Calculated properties

Q: What does HSE06 give for tetragonal CsTaO2F2 (P4/mmm)?
A: The cell volume is 103.4 Å³ and the number of atoms in the cell is 6.